r2SCAN meta-GGA run on hexagonal SnHg2K2Sb (P-6m2, No. 187) finished: theoretical density = 5.71 g/cm3, signed distance to the hull of all other phases (positive above) = 59 meV/atom, atomization energy per atom = 1.74 eV/atom, D(EF) = 0.21 per eV per atom
r2SCAN+U run on NiMnO2 (Fd-3m) finished: E_f = -1.60 eV/atom
SevenNet-0 (machine-learned potential) run on cubic Os2In2O7 (Fd-3m, No. 227) finished: lowest zone-center optical phonon frequency (negative if imaginary) = 61.25 1/cm
DFT-LDA run on FeSi-type RuSi finished: E_f = -0.67 eV/atom [lab value: RuSi (phase not stated): formation enthalpy -67 kJ/mol, or -0.347 eV/atom (298 K)]
DFT (PBEsol) run on tetragonal PdK2Br4 (P4/mmm, No. 123), +2% strain applied along the [001] axis finished: lowest zone-center optical phonon frequency (negative if imaginary) = 45.09 1/cm
DFT (PBEsol) run on trigonal Cd2HgS2Se (P3m1, No. 156), -2.4% equibiaxial strain in (0001), other strain components zero finished: strain energy per atom = 13.68 meV/atom, average in-plane stress (tensile positive) = -3.499 GPa
PET-OMat-S (machine-learned potential) run on antifluorite Na2Se (Fm-3m), -2% biaxial strain in the (110) plane finished: strain energy per atom = 2.927 meV/atom, average in-plane stress (tensile positive) = -0.920 GPa
r2SCAN meta-GGA run on LiLuF4 (I41/a) finished: net magnetization = 0.00 μ_B/atom
GW (G₀W₀@LDA) run on rock-salt SrSe (Fm-3m) finished: calculated minimum vertical band gap = 3.957 eV [lab value: smallest direct gap 4.47 eV (NaCl structure, 2 K, at X)]
DFT (PBEsol) run on rhombohedral GaBP2 (R3m, No. 160) finished: hole effective mass (harmonic mean over directions) = 0.260 m0, Voigt–Reuss–Hill shear modulus = 80.58 GPa, Hill-averaged Young's modulus = 194.9 GPa, elastic stiffness coefficient c11 = 212.6 GPa, elastic stiffness coefficient c12 = 51.94 GPa
DFT-LDA run on β-quartz GeO2 (P6_222, No. 180) finished: calculated Eg = 2.98 eV [lab value: GeO2 (amorphous): optical gap 5.6 eV (absorption edge, fused glass)]
TPSS run on rhombohedral ordered Sc0.5Ga0.25Al0.25N (R3m, No. 160) finished: hole effective mass (harmonic mean over directions) = 0.615 m0